Computed values

formula & symmetry & system & functional & remark & result \\
\hline
Y$_{3}$O$_{4}$Br & Cmcm & C substitutional on O, 8f lattice site located at 0, 0.27, 0.09 & HSE06 & further charges may be stable & E(+4/+3) - E$_{VBM}$ 1.16 eV; E$_{CBM}$ - E(+4/+3) 4.61 eV; E(+3/+2) - E$_{VBM}$ 1.95 eV; E$_{CBM}$ - E(+3/+2) 3.82 eV; E(+2/+1) - E$_{VBM}$ 2.54 eV; E$_{CBM}$ - E(+2/+1) 3.23 eV \\
K$_{2}$Zr(BO$_{3}$)$_{2}$ & R$\bar{3}$m & B vacancy & r2SCAN with HSE06 band edges & - & E(+2/+1) - E$_{VBM}$ 0.56 eV; E$_{CBM}$ - E(+2/+1) 4.73 eV; E(+1/-1) - E$_{VBM}$ 1.91 eV; E$_{CBM}$ - E(+1/-1) 3.39 eV; E(-2/-3) - E$_{VBM}$ 2.63 eV; E$_{CBM}$ - E(-2/-3) 2.67 eV \\
La$_{3}$CuGeS$_{7}$ & P6$_{3}$ & Mg substitutional on Cu & HSE06 & - & E(+1/-1) - E$_{VBM}$ 2.52 eV; E$_{CBM}$ - E(+1/-1) 0.19 eV \\
HT-clinoenstatite magnesium metasilicate & - & N substitutional on O, 8f lattice site located at 0.15, 0.47, 0.88 & r2SCAN with HSE06 band edges & - & E(+1/0) - E$_{VBM}$ 0.95 eV; E$_{CBM}$ - E(+1/0) 5.63 eV; E(0/-1) - E$_{VBM}$ 2.78 eV; E$_{CBM}$ - E(0/-1) 3.80 eV \\
luzonite-type Ga$_{3}$AlAs$_{4}$ & - & Mg substitutional on Ga & HSE06 & - & E(0/-1) - E$_{VBM}$ 0.04 eV; E$_{CBM}$ - E(0/-1) 1.62 eV \\
zircon-type scandium orthovanadate & - & vanadium self-interstitial & HSE06 & further charges may be stable & E(+5/+4) - E$_{VBM}$ 1.12 eV; E$_{CBM}$ - E(+5/+4) 3.12 eV; E(+4/+3) - E$_{VBM}$ 1.27 eV; E$_{CBM}$ - E(+4/+3) 2.97 eV; E(+3/+2) - E$_{VBM}$ 2.46 eV; E$_{CBM}$ - E(+3/+2) 1.78 eV \\
M-LiTa$_{3}$O$_{8}$ & - & O vacancy, 8f lattice site located at 0.15, 0.05, 0.06 & HSE06 & further charges may be stable & E(+2/+1) - E$_{VBM}$ 3.96 eV; E$_{CBM}$ - E(+2/+1) 0.98 eV; E(+1/0) - E$_{VBM}$ 4.00 eV; E$_{CBM}$ - E(+1/0) 0.94 eV \\
AgMgInF$_{6}$ & P4$_{2}$nm & F vacancy, 4c lattice site at (0.17, 0.17, 0.5) in reduced coordinates & r2SCAN with HSE06 band edges & further charges may be stable & E(+1/-1) - E$_{VBM}$ 2.29 eV; E$_{CBM}$ - E(+1/-1) 1.31 eV \\
SrZn$_{2}$O$_{3}$ & Immm & Pr substitutional on Sr & HSE06 & 4f levels left out & E(+1/0) - E$_{VBM}$ 2.97 eV; E$_{CBM}$ - E(+1/0) 0.01 eV \\
BaCu2SnS4 & P3121 & Al on Sn's site & r2SCAN with HSE06 band edges & - & E(0/-1) - E$_{VBM}$ 0.07 eV; E$_{CBM}$ - E(0/-1) 1.53 eV \\
NdBi2O4Br & P4/mmm & F on O's site & r2SCAN with HSE06 band edges & 4f levels left out & E(+1/0) - E$_{VBM}$ 2.13 eV; E$_{CBM}$ - E(+1/0) 0.01 eV \\
In2O3 & Pbcn & V on In's site & r2SCAN with HSE06 band edges & further charges may be stable & E(+2/+1) - E$_{VBM}$ 1.83 eV \\
tetragonal strontium tin oxide & I4/mcm & Sn self-interstitial & r2SCAN with HSE06 band edges & further charges may be stable & E(+4/+2) - E$_{VBM}$ 2.13 eV; E$_{CBM}$ - E(+4/+2) 1.35 eV; E(+2/+1) - E$_{VBM}$ 3.42 eV; E$_{CBM}$ - E(+2/+1) 0.05 eV; E(+1/0) - E$_{VBM}$ 3.46 eV; E$_{CBM}$ - E(+1/0) 0.01 eV \\
Ba$_{2}$TiS$_{4}$ & P2$_{1}$/m & P substitutional on S, Wyckoff 2e, x = 0.63, y = 0.25, z = 0.95 & HSE06 & - & E(+3/+1) - E$_{VBM}$ 0.75 eV; E$_{CBM}$ - E(+3/+1) 2.55 eV; E(+1/-1) - E$_{VBM}$ 1.67 eV; E$_{CBM}$ - E(+1/-1) 1.63 eV \\
3R β-cuprous thiocyanate & R3m & As substitutional on S & r2SCAN with HSE06 band edges & - & E(0/-1) - E$_{VBM}$ 1.24 eV; E$_{CBM}$ - E(0/-1) 2.18 eV \\
2H-tungsten(IV) sulfide & - & N substitutional on S next to a Nb substitutional on W & r2SCAN & - & E(0/-1) - E$_{VBM}$ 0.17 eV; E(-1/-2) - E$_{VBM}$ 0.61 eV \\